r2SCAN with spin-orbit coupling run on LiNbO3-type zinc metastannate finished: share of Rashba's pattern in the conduction edge's spins in r2SCAN = 0.00 %, valley splitting of the valence edge in r2SCAN = 0.000 meV